Calculations on CaCdCu4O6 [Pmm2] with SevenNet-l3i5 (machine-learned potential) yield a lowest optical phonon at the zone centre (negative if imaginary) of 69.78 cm⁻¹. Calculations on SrMgGa2Al [No. 119] with GGA-PBEsol yield a lowest optical phonon at the zone centre (negative if imaginary) of 103.9 cm⁻¹, a resistivity from phonons at 300 K (in the basal plane) of 13.08 μΩ cm, a resistivity from phonons at 300 K (along c) of 26.70 μΩ cm, an electron-phonon coupling constant λ of 0.280 and an electrons' mean free path at 300 K of 13.71 nm. Calculations on Pd3Zn [No. 221] (ε_biax = +1.5% in the (001) plane, all other strains zero) with GGA-PBEsol yield a lowest optical phonon at the zone centre (negative if imaginary) of 128.2 cm⁻¹. With r²SCAN, we obtain for ScAl3N4 [No. 38] (biaxially strained by +1% in the (010) plane) a lowest optical phonon at the zone centre (negative if imaginary) of 179.7 cm⁻¹, a mean lattice thermal conductivity at 300 K of 80.15 W/(m K) and a mean lattice thermal conductivity at 300 K with a single isotope of each element of 80.21 W/(m K). Calculations on ScCo2Hf [Fm-3m] with GGA-PBEsol yield a lowest optical phonon at the zone centre (negative if imaginary) of 165.5 cm⁻¹. Calculations on SrHgC2O6 [No. 148] with MACE-MPA-0 (machine-learned potential) yield a lowest optical phonon at the zone centre (negative if imaginary) of 44.14 cm⁻¹. Calculations on Ti3Co [No. 194] with PET-OMat-S (machine-learned potential) yield a lowest optical phonon at the zone centre (negative if imaginary) of -142.5 cm⁻¹. With PET-OMat-S (machine-learned potential), we obtain for Lu2RhNi [P4/mmm] a lowest optical phonon at the zone centre (negative if imaginary) of 67.25 cm⁻¹. Calculations on WMo2S2Se4 [No. 8] with PET-OMat-S+D3(BJ) (machine-learned potential) yield a lowest optical phonon at the zone centre (negative if imaginary) of 93.69 cm⁻¹. Calculations on Mn3Co4Ge [No. 139] (biaxially strained by -0.8% in the (100) plane) with PET-OMat-S (machine-learned potential) yield a lowest optical phonon at the zone centre (negative if imaginary) of 163.8 cm⁻¹. With r²SCAN, we obtain for Al2B3N5 [R3m] (at 5 GPa) a lowest optical phonon at the zone centre (negative if imaginary) of 148.9 cm⁻¹, a mean lattice thermal conductivity at 300 K of 91.42 W/(m K), a lattice thermal conductivity across the c axis at 300 K of 112.0 W/(m K) and a mean lattice thermal conductivity at 300 K with a single isotope of each element of 95.62 W/(m K). Calculations on FeAlGe [P4/nmm] with PET-OMat-S (machine-learned potential) yield a lowest optical phonon at the zone centre (negative if imaginary) of 149.5 cm⁻¹. With r²SCAN, we obtain for LaIn [Cmcm] a lowest optical phonon at the zone centre (negative if imaginary) of 58.65 cm⁻¹. With HISS, we obtain for HfTa [Fd-3m] (on the lattice of HfW) a lowest optical phonon at the zone centre (negative if imaginary) of -78.46 cm⁻¹. Calculations on K2MgH4 [I4/mmm] with PET-OMat-S+D3(BJ) (machine-learned potential) yield a lowest optical phonon at the zone centre (negative if imaginary) of 118.2 cm⁻¹. With GGA-PBEsol, we obtain for TiV2WN4 [No. 156] a lowest optical phonon at the zone centre (negative if imaginary) of 137.2 cm⁻¹. Calculations on Ti2VGe2Si4 [C222] with GGA-PBEsol yield a lowest optical phonon at the zone centre (negative if imaginary) of 119.4 cm⁻¹, an electron-phonon coupling constant λ of 0.222 and an electrons' mean free path at 300 K of 12.65 nm. Calculations on Na3LiSe2 [P-4m2] with GGA-PBEsol yield a lowest optical phonon at the zone centre (negative if imaginary) of 80.96 cm⁻¹, a mean electronic relative permittivity of 4.054, a long-wavelength refractive index (mean over directions) of 2.014 and a birefringence (extraordinary less ordinary index) of -0.001. Calculations on cubic double perovskite barium zinc tungstate (biaxially strained by +2.4% in the (110) plane) with r²SCAN yield a lowest optical phonon at the zone centre (negative if imaginary) of 78.05 cm⁻¹. Calculations on Cs2ZnF5 [No. 123] (biaxially strained by +1% in the (001) plane) with HSE yield a lowest optical phonon at the zone centre (negative if imaginary) of 50.10 cm⁻¹. With r²SCAN, we obtain for calcium ferrate(IV) [No. 221] (lattice fixed to that of BaFeO3) a lowest optical phonon at the zone centre (negative if imaginary) of -121.7 cm⁻¹. With rev-vdW-DF2, we obtain for ruthenium tetraoxide [No. 15] (under 6 GPa pressure) a lowest optical phonon at the zone centre (negative if imaginary) of 79.73 cm⁻¹. Calculations on CsScTe2 [P63/mmc] with r²SCAN yield a lowest optical phonon at the zone centre (negative if imaginary) of 29.36 cm⁻¹, a mean lattice thermal conductivity at 300 K of 2.014 W/(m K), a lattice thermal conductivity across the c axis at 300 K of 2.285 W/(m K), a lattice thermal conductivity along the c axis at 300 K of 1.472 W/(m K) and a mean lattice thermal conductivity at 300 K with a single isotope of each element of 2.030 W/(m K). With vdW-DF3-opt1, we obtain for HfSeH2 [No. 166] (biaxially strained by -3% in the (0001) plane) a lowest optical phonon at the zone centre (negative if imaginary) of 49.25 cm⁻¹. With GGA-PBEsol, we obtain for GdNi2B2C [I4/mmm] a lowest optical phonon at the zone centre (negative if imaginary) of 124.0 cm⁻¹. Calculations on CrNi5 [Cmmm] (on the lattice of WNi5) with GGA-PBEsol yield a lowest optical phonon at the zone centre (negative if imaginary) of 166.9 cm⁻¹. With PET-OMAD-S (machine-learned potential), we obtain for TiNbNi2Zn2 [No. 164] (under 20 GPa pressure) a lowest optical phonon at the zone centre (negative if imaginary) of 98.05 cm⁻¹. With r²SCAN, we obtain for Zr2Ni2Sn [No. 65] a lowest optical phonon at the zone centre (negative if imaginary) of 93.01 cm⁻¹. Calculations on CdHg4Se3Te2 [No. 44] (biaxially strained by -0.8% in the (001) plane) with SOGGA yield a lowest optical phonon at the zone centre (negative if imaginary) of 14.83 cm⁻¹. With r²SCAN, we obtain for YWN3 [No. 26] a lowest optical phonon at the zone centre (negative if imaginary) of 88.51 cm⁻¹, a mean electronic relative permittivity of 8.169 and a long-wavelength refractive index (mean over directions) of 2.858. With MACE-MPA-0 (machine-learned potential), we obtain for TaRuCo [No. 194] (uniaxial [0001] strain of +3%) a lowest optical phonon at the zone centre (negative if imaginary) of 81.56 cm⁻¹. With r²SCAN, we obtain for Fe6SnGe [No. 123] (lattice fixed to that of Fe6GaGe) a lowest optical phonon at the zone centre (negative if imaginary) of 150.1 cm⁻¹.